According to DFT-HSE06, Tl$_{2}$TiF$_{6}$ (P$\bar{3}$m1, #164) has an electronic permittivity of 2.97, a refractive index of 1.72, a birefringence of 0.046, a reflectance below the gap of 0.070 and an electronic polarisability of 13.7 Å³ per formula unit.
According to DFT-r2SCAN, H-type La2Si2O7 (P-1) has an electronic permittivity of 3.45, an ionic permittivity of 10.5, a refractive index of 1.86, a birefringence of 0.038, a reflectance below the gap of 0.090 and an electronic polarisability of 15.6 Å³ per formula unit. Experimentally, La2Si2O7 (phase not stated) has a refractive index of 1.762 (at 589 nm, greatest principal value).
At the DFT-HSE06 level, Ba$_{2}$Hf$_{3}$O$_{8}$ (C2/m, #12) shows an electronic permittivity of 3.43, a refractive index of 1.85, a birefringence of 0.105, a reflectance below the gap of 0.089 and an electronic polarisability of 22.8 Å³ per formula unit.
At the DFT-r2SCAN level, double perovskite Cs$_{2}$NaScF$_{6}$ shows an electronic permittivity of 2.29, an ionic permittivity of 4.68, a refractive index of 1.51, a birefringence of 0.000, a reflectance below the gap of 0.042 and an electronic polarisability of 12.3 Å³ per formula unit.